First-principles data

LuNi$_2$Pb in Fm-3m by PBEsol, quasi-harmonic to first order, at constant pressure, with the electrons' part, if any -> isobaric heat capacity C$_p$ at 300 K (PBEsol) 103.2 J/(mol K)
BaTaNbO$_6$ in P6$_3$ by PBEsol, quasi-harmonic to first order, at constant pressure, with the electrons' part, if any -> isobaric heat capacity C$_p$ at 300 K (PBEsol) 173.7 J/(mol K)
SrPt2Cd4 in P42/mnm by PBEsol, quasi-harmonic to first order, at constant pressure, with the electrons' part, if any -> isobaric heat capacity C$_p$ at 300 K (PBEsol) 176.4 J/(mol K)
Zr$_5$Sn$_4$ in P6$_3$/mcm by PBEsol, quasi-harmonic to first order, at constant pressure, with the electrons' part, if any -> isobaric heat capacity C$_p$ at 300 K (PBEsol) 220.5 J/(mol K)
rock-salt NdSe in Fm-3m by PBEsol, quasi-harmonic to first order, at constant pressure, with the electrons' part, if any -> isobaric heat capacity C$_p$ at 300 K (PBEsol) 49.8 J/(mol K) [observed: heat capacity 11.797 cal/(mol K) (298 K)]
YNiN in P4$_2$/mmc by PBEsol, quasi-harmonic to first order, at constant pressure, with the electrons' part, if any -> isobaric heat capacity C$_p$ at 300 K (PBEsol) 65.4 J/(mol K)
La$_2$Hg$_2$Cd$_{12}$Zn$_3$ in C2/m by PBEsol, quasi-harmonic to first order, at constant pressure, with the electrons' part, if any -> isobaric heat capacity C$_p$ at 300 K (PBEsol) 492 J/(mol K)
Y$_2$ScTc in Pnma by PBEsol, quasi-harmonic to first order, at constant pressure, with the electrons' part, if any -> isobaric heat capacity C$_p$ at 300 K (PBEsol) 99.2 J/(mol K)
C15 LuCo$_2$ by PBEsol, quasi-harmonic to first order, at constant pressure, with the electrons' part, if any -> isobaric heat capacity C$_p$ at 300 K (PBEsol) 75.0 J/(mol K)
LuCuGe in P6$_3$mc by PBEsol, quasi-harmonic to first order, at constant pressure, with the electrons' part, if any -> isobaric heat capacity C$_p$ at 300 K (PBEsol) 73.5 J/(mol K)
CASN (CaAlSiN3) in Cc by PBEsol, quasi-harmonic to first order, at constant pressure -> isobaric heat capacity C$_p$ at 300 K (PBEsol) 98.4 J/(mol K)
orthorhombic ZnFe4B4 in Pmmn, no. 59 by PBEsol, quasi-harmonic to first order, at constant pressure, with the electrons' part, if any -> isobaric heat capacity C$_p$ at 300 K (PBEsol) 174.6 J/(mol K)
Ba$_2$Pd$_3$Ge$_5$ in Ibam by PBEsol, quasi-harmonic to first order, at constant pressure, with the electrons' part, if any -> isobaric heat capacity C$_p$ at 300 K (PBEsol) 252 J/(mol K)
L12 LaSn3 in Pm-3m by PBEsol, quasi-harmonic to first order, at constant pressure -> isobaric heat capacity C$_p$ at 300 K (PBEsol) 103.2 J/(mol K)
AgZn$_7$ in Fm-3m by PBEsol, quasi-harmonic to first order, at constant pressure -> isobaric heat capacity C$_p$ at 300 K (PBEsol) 208.8 J/(mol K)
CdSnSb$_2$ in P-4m2 by PBEsol, quasi-harmonic to first order, at constant pressure, with the electrons' part, if any -> isobaric heat capacity C$_p$ at 300 K (PBEsol) 97.6 J/(mol K)